Computed values

crystal; space group; functional; result
TlCoGaO4; Imma; r²SCAN+U; "4s-projected electron count per Ga site in the occupied bands 0.5; VBM-referenced center of mass of the occupied Ga 4s partial DOS -5.97 eV; 4p-projected electron count per Ga site in the occupied bands 0.8; VBM-referenced center of mass of the occupied Ga 4p partial DOS -3.84 eV; 2p-projected electron count per O site in the occupied bands 5.0; VBM-referenced center of mass of the occupied O 2p partial DOS -2.84 eV"
W2MoTe4Se2; P3m1, trigonal; r²SCAN+rVV10; "5p-projected electron count per Te site in the occupied bands 4.1; VBM-referenced center of mass of the occupied Te 5p partial DOS -3.24 eV; 4p-projected electron count per Se site in the occupied bands 4.3; VBM-referenced center of mass of the occupied Se 4p partial DOS -3.98 eV"